MgTiTeO6 in P-31c, temperature: 300 K; r2SCAN meta-GGA; upper cut-off frequency enclosing 50% of the integrated spectral thermal conductivity κ(ω): 75 cm^-1; upper cut-off frequency enclosing 90% of the integrated spectral thermal conductivity κ(ω): 179 cm^-1
SiSeS in Ima2, temperature: 300 K; r2SCAN+rVV10; upper cut-off frequency enclosing 50% of the integrated spectral thermal conductivity κ(ω): 58 cm^-1; upper cut-off frequency enclosing 90% of the integrated spectral thermal conductivity κ(ω): 236 cm^-1
Ba2HfTe2S2 in I4/mmm, temperature: 600 K; r2SCAN+rVV10; upper cut-off frequency enclosing 50% of the integrated spectral thermal conductivity κ(ω): 42 cm^-1; upper cut-off frequency enclosing 90% of the integrated spectral thermal conductivity κ(ω): 135 cm^-1
chalcopyrite MgGeSb2, temperature: 300 K; r2SCAN+rVV10; upper cut-off frequency enclosing 50% of the integrated spectral thermal conductivity κ(ω): 30 cm^-1; upper cut-off frequency enclosing 90% of the integrated spectral thermal conductivity κ(ω): 69 cm^-1
Sr2Ca3As4 in P2_1/c, temperature: 300 K; r2SCAN+rVV10; upper cut-off frequency enclosing 50% of the integrated spectral thermal conductivity κ(ω): 43 cm^-1; upper cut-off frequency enclosing 90% of the integrated spectral thermal conductivity κ(ω): 117 cm^-1
Ni2FeNbO6 in R3, at 600 K; r2SCAN+U; upper cut-off frequency enclosing 50% of the integrated spectral thermal conductivity κ(ω): 75 cm^-1; upper cut-off frequency enclosing 90% of the integrated spectral thermal conductivity κ(ω): 198 cm^-1
SmTiO3 in Pnma, at 300 K; r2SCAN+U; upper cut-off frequency enclosing 50% of the integrated spectral thermal conductivity κ(ω): 62 cm^-1; upper cut-off frequency enclosing 90% of the integrated spectral thermal conductivity κ(ω): 259 cm^-1
La3SbO4Cl4 in Pmm2, temperature: 300 K; r2SCAN meta-GGA; upper cut-off frequency enclosing 50% of the integrated spectral thermal conductivity κ(ω): 59 cm^-1; upper cut-off frequency enclosing 90% of the integrated spectral thermal conductivity κ(ω): 339 cm^-1
YBi2O4Cl in P4/mmm, temperature: 600 K; r2SCAN meta-GGA; upper cut-off frequency enclosing 50% of the integrated spectral thermal conductivity κ(ω): 66 cm^-1; upper cut-off frequency enclosing 90% of the integrated spectral thermal conductivity κ(ω): 327 cm^-1
Be5Te3Se2 in I-4m2, at 300 K; r2SCAN meta-GGA; upper cut-off frequency enclosing 50% of the integrated spectral thermal conductivity κ(ω): 76 cm^-1; upper cut-off frequency enclosing 90% of the integrated spectral thermal conductivity κ(ω): 136 cm^-1
WOCl4 in I4, temperature: 300 K; r2SCAN+rVV10; upper cut-off frequency enclosing 50% of the integrated spectral thermal conductivity κ(ω): 52 cm^-1; upper cut-off frequency enclosing 90% of the integrated spectral thermal conductivity κ(ω): 373 cm^-1
stannite CuZn2GaSe4 in I-42m, temperature: 600 K; r2SCAN meta-GGA; upper cut-off frequency enclosing 50% of the integrated spectral thermal conductivity κ(ω): 37 cm^-1; upper cut-off frequency enclosing 90% of the integrated spectral thermal conductivity κ(ω): 83 cm^-1
Sn4TeS3 in Pm, at 300 K; r2SCAN+rVV10; upper cut-off frequency enclosing 50% of the integrated spectral thermal conductivity κ(ω): 39 cm^-1; upper cut-off frequency enclosing 90% of the integrated spectral thermal conductivity κ(ω): 96 cm^-1
LiCo2O4 in P2/m, temperature: 300 K; r2SCAN+U; upper cut-off frequency enclosing 50% of the integrated spectral thermal conductivity κ(ω): 131 cm^-1; upper cut-off frequency enclosing 90% of the integrated spectral thermal conductivity κ(ω): 331 cm^-1
BaIn2Se4 in I422, at 600 K; r2SCAN+rVV10; upper cut-off frequency enclosing 50% of the integrated spectral thermal conductivity κ(ω): 37 cm^-1; upper cut-off frequency enclosing 90% of the integrated spectral thermal conductivity κ(ω): 86 cm^-1
schafarzikite-type MgSb2O4, temperature: 300 K; r2SCAN meta-GGA; upper cut-off frequency enclosing 50% of the integrated spectral thermal conductivity κ(ω): 41 cm^-1; upper cut-off frequency enclosing 90% of the integrated spectral thermal conductivity κ(ω): 283 cm^-1